First-principles data

Mg4P6N12S (space group I-43m, #217), Mg vacancy (VMg), in the growth that favours it most by r²SCAN with HSE06 band edges => formation energy (EF = Eg/2) 2.31 eV
V2HfSnS8 (space group P2/m, #10), on the lattice of SnHfNb2S8 by HSE03 => theoretical bandgap 0.0 eV